DFT results

Compound & Space group & System & Theory & Result \\
\hline
Ca₂PdAu₃ intermetallic & Pmm2, no. 25 & - & r²SCAN & interband ε2 at 0.5 eV 28; interband ε2 at 0.75 eV 13; interband ε2 at 1 eV 12; interband ε2 at 1.25 eV 13; interband ε2 at 1.5 eV 14; interband ε2 at 2 eV 7.0 \\
Cs₄AuHF₂ & P2/m, no. 10 & - & r2SCAN+rVV10 & electron effective mass mn* (density of states) 0.75 mₑ; effective density of states in the conduction band at 300 K 1.6e+19 cm^-3; CB1–CB2 separation 0.55 eV; effective mass of holes 11 mₑ; effective hole mass for density of states calculations 7.9 mₑ; effective density of states in the valence band at 300 K 5.6e+20 cm^-3 \\
orthorhombic-I zirconium oxide & Pbca, no. 61 & holes & r2SCAN + SOC & Seebeck coefficient at 600 K and a carrier concentration of 1e+18 cm⁻³ 745 uV/K; Seebeck coefficient at 600 K and a carrier concentration of 1e+19 cm⁻³ 547 uV/K; Seebeck coefficient at 600 K and a carrier concentration of 1e+20 cm⁻³ 349 uV/K; Seebeck coefficient at 600 K and a carrier concentration of 1e+21 cm⁻³ 150 uV/K \\
Sr₂Pd₃CuZn₄ intermetallic & P4̄m2, no. 115 & - & r²SCAN & heat of formation -0.47 eV atom⁻¹ \\
platinum selenide (Pt₂Se₃) & R3̄m, no. 166 & (0001)-oriented surface & r2SCAN+rVV10 & work function 5.18 eV \\
RbCr(SO₄)₂ & P3̄, no. 147 & at 300 K & r2SCAN+U & lattice thermal conductivity (kL) 2.3 W m⁻¹ K⁻¹; lattice thermal conductivity without isotope scattering 2.3 W m⁻¹ K⁻¹; lattice thermal conductivity κL for 100 nm grains 1.9 W m⁻¹ K⁻¹; lattice thermal diffusivity 1.2 mm²/s; volumetric specific heat at constant volume 1.94 MJ/(m³ K) \\
WPd₇ intermetallic & I4/mmm, no. 139 & - & HSE & D(E) averaged from about 0.2 eV below to about 0.2 eV above EF 0.445 states/eV per atom \\
Ni2Pt3O8 & C2/m & - & r2SCAN+U and HSE06 & wavenumber of the highest-lying longitudinal polar phonon 698 cm⁻¹ \\
potassium palladium oxide (K₄PdO₄) & I4/m, no. 87 & - & r²SCAN & interband ε2 at 3 eV 0.02; interband ε2 at 5 eV 0.64 \\
Fe₆CoPt intermetallic & P4/mmm, no. 123 & - & r²SCAN & calculated band gap including spin-orbit coupling 0.00 eV \\
ScInSeTe2 & R-3m & - & r2SCAN+D3(BJ) & heat of formation -0.99 eV atom⁻¹ \\
cobalt ruthenium phosphide (CoRuP) & P4/nmm, no. 129 & - & r²SCAN & reflectance at a wavelength of 450 nm 52 %; reflectance at a wavelength of 550 nm 58 %; reflectance at a wavelength of 633 nm 59 %; reflectance at a wavelength of 650 nm 59 % \\
Rh8SbTe2 & Immm & - & r²SCAN & DOS at the Fermi level (SOC included) 0.86 per eV per atom \\
Ba₄SrCa₄ intermetallic & I4/mmm, no. 139 & - & r²SCAN & fractional change in magnetic moment per fractional change in volume 0.50; modulus of hydrostatic compression 11.1 GPa \\
scandium platinum arsenide (Sc₂PtAs) & Amm2, no. 38 & - & r²SCAN & 3d-projected electron count per Sc site in the occupied bands 1.8; EF-referenced center of mass of the occupied Sc 3d partial DOS -2.83 eV; 5d-projected electron count per Pt site in the occupied bands 8.9; EF-referenced center of mass of the occupied Pt 5d partial DOS -3.97 eV; 4s-projected electron count per As site in the occupied bands 1.6; EF-referenced center of mass of the occupied As 4s partial DOS -12.04 eV \\
SrMgAg₂Au₄ intermetallic & R3̄m, no. 166 & - & r²SCAN & size of the Mg NMR quadrupolar coupling CQ 1.93 MHz; max. NQR freq. (Mg) 0.580 MHz; electric field gradient Vzz at Ag 5.40 ×10²¹ V/m²; ηQ(Ag) 0.00 \\